DFT results

LaYIr$_{2}$Ga$_{2}$ (P$\bar{3}$m1)
functional: DFT-r2SCAN
Re(ε) at 633 nm: 2.5
absorptive part ε$_{2}$ of the complex permittivity for 633 nm light: 20

SrMgSb2 (P4/nmm)
functional: r2SCAN+rVV10
Re(ε) at 633 nm: 5.5
absorptive part ε$_{2}$ of the complex permittivity for 633 nm light: 2.5

ScZrC (C2/m)
functional: DFT-r2SCAN
Re(ε) at 633 nm: 0.59
absorptive part ε$_{2}$ of the complex permittivity for 633 nm light: 9.8

CaLa2ScTe4 (P2/m)
functional: r2SCAN+rVV10
Re(ε) at 633 nm: 1.6
absorptive part ε$_{2}$ of the complex permittivity for 633 nm light: 2.6

Sc$_{8}$C$_{3}$O (R$\bar{3}$m)
functional: DFT-r2SCAN
Re(ε) at 633 nm: -0.03
absorptive part ε$_{2}$ of the complex permittivity for 633 nm light: 10

YbAmO$_{4}$ (R$\bar{3}$m)
functional: DFT-r2SCAN
Re(ε) at 633 nm: 5.1
absorptive part ε$_{2}$ of the complex permittivity for 633 nm light: 3.5

Y$_{8}$InS$_{4}$ (I4/m)
functional: r2SCAN+rVV10
Re(ε) at 633 nm: 0.03
absorptive part ε$_{2}$ of the complex permittivity for 633 nm light: 11

Mn$_{3}$Ru$_{4}$Ga (Pmmm)
functional: DFT-r2SCAN
Re(ε) at 633 nm: 3.1
absorptive part ε$_{2}$ of the complex permittivity for 633 nm light: 26

Zr4C2O (C2/m)
functional: DFT-r2SCAN
Re(ε) at 633 nm: 1.9
absorptive part ε$_{2}$ of the complex permittivity for 633 nm light: 17

Mg2Pt9Cu (P4/mmm)
functional: DFT-r2SCAN
Re(ε) at 633 nm: -16
absorptive part ε$_{2}$ of the complex permittivity for 633 nm light: 21

Ni$_{9}$InGe$_{2}$ (P4/mmm)
functional: DFT-r2SCAN
Re(ε) at 633 nm: -15
absorptive part ε$_{2}$ of the complex permittivity for 633 nm light: 25

SrTi$_{8}$S$_{16}$ (P$\bar{3}$m1)
functional: r2SCAN+rVV10
Re(ε) at 633 nm: 7.1
absorptive part ε$_{2}$ of the complex permittivity for 633 nm light: 9.9